Simulation summary

Within N12, K2ZnSiTe4 (space group I-42m) is found to have a bulk modulus of 18 GPa.